Q: What does r2SCAN meta-GGA give for Cu₂Ga₂SeS₃ (C2)?
A: The cell volume (16 atoms) is 309.4 Å³ and the volume per atom is 19.34 Å³.

Task: estimate the r2SCAN meta-GGA result for Fe₆B₅C (Amm2).
Answer: cell volume 194.2 Å³ and number of formula units Z 2

Q: What does r2SCAN+rVV10 give for Ba₂SbI (P6₃/mmc)?
A: The cell volume is 365.0 Å³ and the number of formula units Z is 2.

Task: estimate the r2SCAN+rVV10 result for Y₂Te₂S (Ibam).
Answer: cell volume 584.8 Å³ and number of atoms in the cell 20

Q: What does r2SCAN meta-GGA give for NaCu₂LaP₂ (P3̄m1)?
A: The cell volume is 113.9 Å³ and the number of formula units Z is 1.

Q: What does DFT (PBEsol) give for Si4S7O (P1)?
A: The cell volume is 250.3 Å³ and the number of atoms in the cell is 12.

Q: What does r2SCAN+rVV10 give for rock-salt BaPo?
A: The cell volume (Z = 4) is 365.2 Å³ and the volume per atom is 45.65 Å³.

Task: estimate the DFT (PBEsol) result for In4P3N (P-43m).
Answer: cell volume 180.6 Å³ and number of atoms in the cell 8

Q: What does r2SCAN+rVV10 give for Ti₃Ta₂NbV₃Ru₃ (Cmm2)?
A: The cell volume (Z = 2) is 360.9 Å³.

Task: estimate the DFT (PBEsol) result for HgGaAlTe₃Se (P1).
Answer: cell volume (Z = 1) 210.1 Å³

Q: What does PET-MAD-S 1.6 (machine-learned potential) give for Sn₃In (Pm3̄m)?
A: The cell volume (Z = 1) is 107.4 Å³.

Task: estimate the r2SCAN meta-GGA result for CaYAgSe₂S (Cmcm).
Answer: cell volume (24 atoms) 562.6 Å³

Task: estimate the r2SCAN meta-GGA result for Sn5Pb2Si3 (R3m).
Answer: cell volume (hexagonal axes) 930.0 Å³ and number of formula units Z 3

Task: estimate the PET-OMat-S (machine-learned potential) result for VTaSe4 (Cmmm).
Answer: cell volume (12 atoms) 273.0 Å³

Task: estimate the r2SCAN+rVV10 result for Cs3SbO4 (I-42m).
Answer: cell volume 408.3 Å³ and number of atoms in the cell 16

Task: estimate the r2SCAN meta-GGA result for BaAuIn₃ (I4mm).
Answer: cell volume (Z = 2) 278.5 Å³ and volume per atom 27.85 Å³